Calculated properties

[r²SCAN+U] Ni1 O15 V9 (P-1): site moments (Ni) = -1.63 μB
[r2SCAN meta-GGA] MoHgInF6 (P312) (remark: doubtful: two programs disagree under PBEsol): lowest optical phonon at the zone centre (negative if imaginary) = -209.2 cm⁻¹
[r²SCAN+SOC] As2 B2 Ga1 Sb1 (100) (Imm2), 7.1 Å thick layer: surface electron affinity = 4.38 eV
[HSE06 hybrid DFT] Al1 Ca2 O6 Rh1 (P2_1/c): calculated band gap = 0.43 eV